Calculated properties

When Hf3ON in R3m is calculated with MACE-MPA-0 (machine-learned potential), the unit cell volume (hexagonal axes) is 209.8 Å³ and the number of atoms in the cell is 15.